Simulation summary

When hexagonal YScZn2Sn2 (P6_3/mmc, hexagonal) is calculated with r²SCAN, the superconducting temperature at other mu star (0.10) is 0.00 K and the superconducting temperature at other mu star (0.16) is 0.00 K.